DFT results

* C<sub>2</sub>NZr<sub>3</sub> (space group Immm, no. 71): PET-OMAD-S (machine-learned potential) E<sub>f</sub> -1.35 eV per atom
* AlTe (aluminum monotelluride) (space group I4/mcm, no. 140): LAK (remark: doubtful: it includes the strain energy of another functional's geometry) E<sub>f</sub> -0.01 eV per atom
* B<sub>2</sub>MgRu<sub>5</sub>Ta<sub>2</sub> (space group P4/mbm, no. 127): r2SCAN E<sub>f</sub> -0.45 eV per atom
* Nb<sub>6</sub>NiRu (space group I4/mmm, no. 139): r2SCAN E<sub>f</sub> -0.09 eV per atom
* N<sub>3</sub>TaVZr (space group P3, no. 143): SCAN+rVV10 (remark: doubtful: it includes the strain energy of another functional's geometry) E<sub>f</sub> -1.38 eV per atom
* As<sub>5</sub>Ca<sub>12</sub>N<sub>2</sub> (space group C2/m, no. 12): r²SCAN+rVV10 E<sub>f</sub> -1.16 eV per atom
* Au<sub>3</sub>GeMg<sub>4</sub> (space group P4/mmm, no. 123): r2SCAN E<sub>f</sub> -0.47 eV per atom
* F<sub>12</sub>LiZn<sub>5</sub> (space group Cmmm, no. 65): r2SCAN E<sub>f</sub> -2.51 eV per atom
* RbAgCoBr5 (space group C2/c): r²SCAN+U+rVV10 E<sub>f</sub> -0.85 eV per atom
* GeTe<sub>2</sub> (germanium ditelluride) (space group P-3m1, no. 164): r²SCAN+rVV10 E<sub>f</sub> 0.05 eV per atom
* CeAm4N5 (space group R-3m): r2SCAN E<sub>f</sub> -1.39 eV per atom
* AuTa (space group Cmme, no. 67): r²SCAN+SOC E<sub>f</sub> -0.12 eV per atom
* SiP<sub>2</sub>O<sub>7</sub> (silicon pyrophosphate) (space group Pa-3, no. 205): revTPSS E<sub>f</sub> -2.30 eV per atom
* Mg<sub>2</sub>Zn<sub>9</sub>Zr (space group R-3m, no. 166): r2SCAN E<sub>f</sub> -0.16 eV per atom
* Mn$_{2}$C (space group I4/mcm): rSCAN (remark: doubtful: it includes the strain energy of another functional's geometry) E<sub>f</sub> 0.25 eV per atom
* AsLaPd (space group P-6m2, no. 187): RPA@r²SCAN E<sub>f</sub> -1.30 eV per atom